Calculated properties

According to r2SCAN meta-GGA, tetragonal Ba3Cu2F2O4 in I4/mmm has a formation energy relative to the convex hull of 24 meV atom⁻¹, a cohesion energy of 4.93 eV per atom and a theoretical density of 6.19 g cm⁻³.
At the r²SCAN with HSE06 band edges level, V(O) in monoclinic Al4Ba6O15Sc2 in P2/c (on the 4g position, fractional coordinates 0.32, 0.18, 0.69) (remark: further charges may be stable) shows a no. of unpaired electrons for defect charge +2 of 0.00, a no. of unpaired electrons for defect charge 0 of 0.00, a no. of unpaired electrons for defect charge -1 of 1 and a no. of unpaired electrons for defect charge -2 of 0.00.
According to r2SCAN meta-GGA, LiAcVN3 in Cmcm has a principal component of the electric field gradient at the vanadium site of 3.97 ×10²¹ V/m², a vanadium electric field gradient (EFG) asymmetry parameter of 0.70, an absolute value of eQV_zz/h at the vanadium nucleus of 5.00 MHz and a highest-frequency V NQR line of 1.02 MHz.
At the r²SCAN+rVV10 level, monoclinic C4H4N2O3 in P21/c shows a N 2p PDOS per atom integrated over occupied states of 3.9 and a normalized first moment of the occupied N 2p projected density of states about the VBM of -5.92 eV.
At the HSE06 hybrid DFT level, cubic CuRu2W in Fm-3m (remark: doubtful: it includes the strain energy of another functional's geometry) shows an enthalpy of formation of 0.03 eV per atom.
At the r2SCAN meta-GGA level, hexagonal N3Ta2V in P-62c shows an enthalpy of formation of -1.27 eV per atom.
According to r2SCAN meta-GGA, cubic La4RhZn in F-43m has an enthalpy of formation of -0.42 eV per atom.
According to r2SCAN meta-GGA, trigonal As2CaO6 in P-31m (temp. 300 K) has a phonon thermal conductivity along the a axis of 22 W/mK, a lattice thermal conductivity κl in the b direction of 22 W/mK and a lattice part of the thermal conductivity along c of 7.8 W/mK.